{"formula": "Ce2Zn17", "sg": "R-3m", "xc": "PET-OMat-S (machine-learned potential)", "cell volume V (hexagonal axes) [Å³]": 943.2, "number of formula units Z": 3}